Simulation summary

CsFeScF6 (space group C2) by r²SCAN+U → depth of the opposite-spin valence-band top below the VBM 1.96 eV